Compound & Symmetry & Functional & Result \\
\hline
ordered Sr₂In₀.₅Ga₀.₅ & P-1 & DFT-r2SCAN & density 3.68 g/cm³ \\
NaGe₃P₃ & Pmc2₁ & DFT-PBE & energy of formation -0.2 eV per atom \\